Calculated properties

La-Zn-Pb compound La₂Zn₅Pb in Cmcm | r²SCAN | magnetic moment 0.00 μB/formula unit
K₂Ta₃Se₆ (potassium tantalum selenide) in P6̄2m | GGA-PBE | total spin moment per formula unit 0.00 μB
Pr-Cu-Ga compound PrCuGa in Imm2 | r²SCAN (remark: 4f moments left out) | total spin moment per formula unit 0.00 μB
Mn-Ni-Fe-Co compound MnNiFe₆Co₆ in Amm2 | GGA-PBEsol (remark: another spin order may be lower) | total magnetic moment 29.41 μB per formula unit
Pt₆Cu₅As (platinum copper arsenide) in Immm | r²SCAN | net moment per formula unit 0.00 μB
FePbAs (iron lead arsenide) in Pmma | r²SCAN | M_tot per f.u. 0.00 μB
KBr₂(ClO₂) in C2 | r²SCAN | net magnetisation 0.00 μB per formula unit
BaZn₂Si₂O₇ in Cmcm | r²SCAN | total magnetic moment 0.00 μB per formula unit
L12 Ni₃Sn in Pm3̄m | r²SCAN | magnetic moment 0.00 μB per formula unit
Mn2CrIr2CuGa2 in P-4m2 | v2-sregTM (remark: doubtful; another spin order may be lower) | magnetic moment per formula unit 4.79 μB
ScCu4Al6Si2 in Immm | r²SCAN | total magnetic moment 0.00 μB/formula unit
CuAlGeS₄ in I4̄ | r²SCAN | net magnetisation 0.00 μB per formula unit
Ca₂InVO₆ (calcium indium vanadium oxide) in C2/m | r²SCAN | net moment per formula unit 0.00 μB
RbAgCuTaS4 in Ama2 | r²SCAN | magnetic moment per formula unit 0.00 μB
inverse spinel Fe₃O₄ | vdW-DF-cx | magnetic moment 4.00 μB per formula unit
U-Co-Al compound U₂Co₃Al in P6₃/mmc | GGA-PBE | total spin moment per formula unit 0.40 μB